DFT results

Rb3BeF5 in I4/mcm, tetragonal; r²SCAN; effective mass of electrons: 0.50 mₑ
GeSi2H in P-3m1; r²SCAN+rVV10; effective mass of electrons: 0.32 mₑ
β-TiBr3; r²SCAN+U+rVV10; effective mass of electrons: 6.90 mₑ
MgAg2SiTe4 in I-42m, tetragonal, -1% uniaxial strain along [110]; GGA-PBEsol; effective mass of electrons: 0.09 mₑ
Ag2MnSnS4 in Pmn2_1, orthorhombic; r²SCAN; effective mass of electrons: 0.27 mₑ
Na4Au2SbAs in Amm2, orthorhombic; r²SCAN; effective mass of electrons: 0.20 mₑ
K3Co(NO2)6 in Fm-3, cubic; r²SCAN+U; effective mass of electrons: 5.30 mₑ
LiTaO2 in P6_3/mmc, hexagonal; r²SCAN; effective mass of electrons: 1.63 mₑ
urea phase IV (CH4N2O), at 1 GPa; r²SCAN+D3(BJ); effective mass of electrons: 1.72 mₑ
K2Li14Zr3O14 in Immm, orthorhombic; r²SCAN; effective mass of electrons: 1.10 mₑ
MgH4O2I2 in C2/m; GGA-PBEsol; effective mass of electrons: 0.32 mₑ
CsKNi2Cl8 in R-3, rhombohedral; r²SCAN+U+rVV10; effective mass of electrons: 17.00 mₑ